Within r²SCAN, Nd6Si4S17 (P-1, No. 2) is found to have an elastic stiffness C44 of 24.2 GPa, an elastic stiffness C55 of 15.4 GPa, an elastic stiffness C66 of 24.9 GPa, an elastic stiffness C14 of -3.9 GPa, an elastic stiffness C15 of 6.8 GPa and an elastic stiffness C16 of -2.3 GPa. Cu8Si (I4/mmm, No. 139) was studied in r²SCAN, where its elastic stiffness C11 equals 276 GPa, its elastic stiffness C12 equals 81.1 GPa, its elastic stiffness C13 equals 142 GPa, its elastic stiffness C33 equals 208 GPa, its elastic stiffness C44 equals 85.0 GPa and its elastic stiffness C66 equals 18.7 GPa. LiZnAsO4·H2O (Pna2_1, No. 33) was studied in r²SCAN, where its elastic stiffness C11 equals 70.6 GPa, its elastic stiffness C12 equals 33.5 GPa, its elastic stiffness C13 equals 19.2 GPa, its elastic stiffness C22 equals 56.4 GPa, its elastic stiffness C23 equals 14.2 GPa and its elastic stiffness C33 equals 66.5 GPa. Within HSE06, a neutral Fe vacancy in FePt6Cu (Fm-3m) (32-atom cell) (remark: not the ground state) is found to have a DOS near E_F (about ±0.4 eV) of 0.612 states/eV per atom, a spin polarization around the Fermi energy of -4.06 % and a maximum atom-resolved spin moment of 3.781 Bohr magnetons. LiTlP2O7 (P21) was studied in r²SCAN, where its mean atomic volume equals 13.1 Å³ per atom. Pt2InSb (Pmn2_1, No. 31) was studied in r2SCAN+rVV10, where its incompressibility equals 135 GPa. Within r2SCAN+U, Ca2NiSbO6 (P-1, No. 2) is found to have an elastic stiffness C24 of 0.4 GPa, an elastic stiffness C25 of -2.0 GPa, an elastic stiffness C26 of -18.5 GPa, an elastic stiffness C34 of -8.7 GPa, an elastic stiffness C35 of -1.2 GPa and an elastic stiffness C36 of 4.1 GPa. Within r²SCAN, MgBeSi2P4 (I-4, No. 82) is found to have an averaged Mg self-IFC of 134 N/m, an averaged Be self-IFC of 109 N/m, an averaged Si self-IFC of 243 N/m and an averaged P self-IFC of 202 N/m. Pd5Sb (C2/m, No. 12) was studied in r²SCAN, where its rigidity modulus equals 41.8 GPa, its E-modulus equals 116 GPa, its ν equals 0.39, its mass density equals 11.5 g/cc, its modulus of hydrostatic compression equals 172 GPa and its universal elastic anisotropy (A_U) equals 1.7. FeAgSn4 (I4/mcm, No. 140) was studied in r²SCAN, where its elastic stiffness C11 equals 120 GPa, its elastic stiffness C12 equals 30.9 GPa, its elastic stiffness C13 equals 40.1 GPa, its elastic stiffness C33 equals 108 GPa, its elastic stiffness C44 equals 13.3 GPa and its elastic stiffness C66 equals 36.3 GPa. Interstitial Na paired with O-site S (Na(i)–S(O)) in α-quartz SiO2 was studied in PBE0, where its transition level ε(0/−) measured from the VBM equals 5.93 eV. Within r²SCAN, BaHo2CuO5 (Pnma) (at 300 K) is found to have a median MFP of heat-carrying phonons of 57 nm, a median speed of heat-carrying phonons of 2.6 km/s and a median τ of heat-carrying phonons of 18 ps.